Computed values

crystal	symmetry	system	method	remark	result
InGaZnO4 (IGZO)	P2/m, no. 10	Sn_{Ga}-W_{In}, ordered alloy phase	r²SCAN	Sn_Ga–W_In(+3) can rearrange into a lower defect; Sn_Ga–W_In(+2) can rearrange into a lower defect	transition level above valence band (+3/+2) 1.47 eV
a-O45.45Si36.36N18.18	-	Ge_{Si}, averaged over sites	r²SCAN	the same calculation in HSE06 failed its lab check in oxides; a learned potential made the glass	transition level above valence band (+1/0) -0.36 eV; transition level above valence band (0/-1) 3.49 eV; transition level above valence band (-1/-2) 3.21 eV; transition level above valence band (0/-2) 3.35 eV
CdInAsS	R3m, no. 160	Va_{As}	HSE06	further charges may be stable	transition level above valence band (+3/+1) 0.10 eV; transition level below conduction band (+3/+1) 0.82 eV; transition level above valence band (+1/0) 0.83 eV; transition level below conduction band (+1/0) 0.09 eV; transition level above valence band (0/-1) 0.87 eV; transition level below conduction band (0/-1) 0.05 eV
a-Al50N50	-	Ti_{i}, averaged over sites	HSE06	this method failed its lab check in oxides; a learned potential made the glass	transition level above valence band (+2/0) 2.50 eV; transition level below conduction band (+2/0) 1.02 eV
Sr2TaN3	Cmc21	Li on Sr's site	DD-RSH-CAM	further charges may be stable	transition level above valence band (0/-1) 1.11 eV; transition level below conduction band (0/-1) 2.77 eV
β-barium orthotitanate	-	O_{i}	HSE06	-	transition level above valence band (+2/+1) 0.56 eV; transition level below conduction band (+2/+1) 5.20 eV; transition level above valence band (+1/0) 0.67 eV; transition level below conduction band (+1/0) 5.10 eV; transition level above valence band (0/-2) 2.62 eV; transition level below conduction band (0/-2) 3.15 eV
BaSi4O9	P-6c2, no. 188	Va_{Ba}	r2SCAN with HSE06 band edges	further charges may be stable	transition level above valence band (-1/-2) 1.92 eV; transition level below conduction band (-1/-2) 4.27 eV
Ga2S3 (gallium sesquisulfide)	Imm2, no. 44	H_{i}	HSE06	-	transition level above valence band (+1/-1) 1.95 eV; transition level below conduction band (+1/-1) 0.64 eV
C19H20O	Cmc2_1, no. 36	F_{O}	r2SCAN+rVV10 with HSE06 band edges	-	transition level above valence band (+1/0) 0.88 eV; transition level below conduction band (+1/0) 3.50 eV
a-O71.43Nb28.57	-	W_{Nb}, averaged over sites	HSE06	this method failed its lab check; a learned potential made the glass	transition level above valence band (+1/0) 3.88 eV; transition level below conduction band (+1/0) 0.43 eV
CuAlBr4 (copper(I) tetrabromoaluminate)	P-42c, no. 112	Al_{Cu}	r2SCAN+rVV10 with HSE06 band edges	further charges may be stable	transition level above valence band (+2/0) 1.62 eV; transition level below conduction band (+2/0) 2.36 eV
2H-MoS2	P63/mmc	N on S's site next to Ta on Mo's site	r²SCAN	-	transition level above valence band (0/-1) 0.16 eV; transition level above valence band (-1/-2) 0.60 eV
a-O57.14Al28.57Mg14.29	-	Cl_{i}, averaged over sites	HSE06	this method failed its lab check; a learned potential made the glass	transition level above valence band (+1/0) 1.54 eV; transition level below conduction band (+1/0) 3.64 eV; transition level above valence band (0/-1) 1.20 eV; transition level below conduction band (0/-1) 3.98 eV; transition level above valence band (+1/-1) 1.37 eV; transition level below conduction band (+1/-1) 3.81 eV
huntite CaMg3(CO3)4	-	Ca_{i}	HSE06	further charges may be stable	transition level above valence band (+1/0) 5.02 eV; transition level below conduction band (+1/0) 2.02 eV
corundum (aluminum oxide)	-	N_{O}-Cu_{i}	r²SCAN	-	transition level above valence band (+3/+2) 0.10 eV; transition level above valence band (+2/+1) 1.14 eV; transition level above valence band (+1/0) 3.14 eV
Sr2MgWO6	I4/m	Sr vacancy	r2SCAN with HSE06 band edges	further charges may be stable	transition level above valence band (+2/-1) 0.69 eV; transition level below conduction band (+2/-1) 3.77 eV; transition level above valence band (-1/-2) 1.12 eV; transition level below conduction band (-1/-2) 3.34 eV
BaSr3O4	Cmmm, no. 65	H_{i}	r2SCAN with HSE06 band edges	-	transition level above valence band (+1/-1) 3.08 eV; transition level below conduction band (+1/-1) 1.09 eV
C12H10Dy2O16	P-1, no. 2	S_{O}, atomic position 2i: 0.19, 0.44, 0.43	HSE06	4f levels left out	transition level above valence band (+2/+1) 0.28 eV; transition level below conduction band (+2/+1) 4.43 eV; transition level above valence band (+1/0) 0.87 eV; transition level below conduction band (+1/0) 3.84 eV; transition level above valence band (0/-1) 4.25 eV; transition level below conduction band (0/-1) 0.47 eV
BaCuScTe2Se	Cmcm, no. 63	Mg_{Cu}	HSE06	further charges may be stable	transition level above valence band (+1/0) 1.00 eV; transition level below conduction band (+1/0) 0.02 eV
SrZnAsF	P4/nmm	Sr vacancy	HSE06	-	transition level above valence band (0/-1) 0.04 eV; transition level below conduction band (0/-1) 1.46 eV; transition level above valence band (-1/-2) 0.16 eV; transition level below conduction band (-1/-2) 1.34 eV
MgO (magnesia)	-	Ga_{Mg}-Sc_{Mg}	r²SCAN	-	transition level above valence band (+2/0) 4.32 eV; transition level above valence band (0/-1) 5.68 eV
Li8N2Te	I4_1md, no. 109	Te_{i}	HSE06	further charges may be stable	transition level above valence band (-1/-2) 2.23 eV; transition level below conduction band (-1/-2) 1.16 eV
MoTe2	P-6m2	Nb on Mo's site, site 2h at 1/3 2/3 0.32	r2SCAN+rVV10 with HSE06 band edges	-	transition level above valence band (0/-1) 0.32 eV; transition level below conduction band (0/-1) 0.96 eV
W2O3(PO4)2	Pnma, no. 62	Cl_{O}, Wyck. 4c, x/a = 0.49, y/b = 0.25, z/c = 0.11	HSE06	further charges may be stable	transition level above valence band (+1/0) 3.29 eV; transition level below conduction band (+1/0) 0.67 eV
Li2Ba2SbAs	P-6m2	K on Ba's site	HSE06	-	transition level above valence band (0/-1) 0.01 eV; transition level below conduction band (0/-1) 1.33 eV
NdB3O6 (neodymium metaborate)	C2/c, no. 15	C_{O}, 8f (0.1, 0.31, 0.99)	HSE06	further charges may be stable; 4f levels left out	transition level above valence band (+4/+2) 1.55 eV; transition level below conduction band (+4/+2) 5.83 eV; transition level above valence band (+2/0) 2.93 eV; transition level below conduction band (+2/0) 4.45 eV; transition level above valence band (0/-1) 3.39 eV; transition level below conduction band (0/-1) 3.99 eV
Sb2S3 (antimony sulfide)	P-1, no. 2	Sn_{Sb}, atomic position 2i: 0.39, 0.37, 0.83	r2SCAN+rVV10 with HSE06 band edges	-	transition level above valence band (+1/0) 0.87 eV; transition level below conduction band (+1/0) 1.57 eV; transition level above valence band (0/-1) 0.91 eV; transition level below conduction band (0/-1) 1.53 eV
Ba2SrTeO6	R-3	Ba vacancy	r2SCAN with HSE06 band edges	further charges may be stable	transition level above valence band (-1/-2) 1.37 eV; transition level below conduction band (-1/-2) 3.91 eV
SrTiO3 (STO)	P4mm, no. 99	Ti_{Sr}	r2SCAN with HSE06 band edges	further charges may be stable; By its imaginary polar vibration the perfect crystal would distort at 0 K, and these numbers are for the undistorted form	transition level above valence band (+2/+1) 2.60 eV
Ca2Bi2Se5	P-3m1, no. 164	La_{Ca}	HSE06	-	transition level above valence band (+1/0) 1.44 eV; transition level below conduction band (+1/0) 0.00 eV
α-strontium orthophosphate	-	Cl_{O}, Wyck. 6c, x/a = 0, y/b = 0, z/c = 0.33	HSE06	-	transition level above valence band (+1/-1) 4.72 eV; transition level below conduction band (+1/-1) 2.72 eV
YAG (yttrium aluminum garnet)	Ia-3d, no. 230	Mo_{Y}	r2SCAN with HSE06 band edges	-	transition level above valence band (0/-1) 5.44 eV; transition level below conduction band (0/-1) 0.82 eV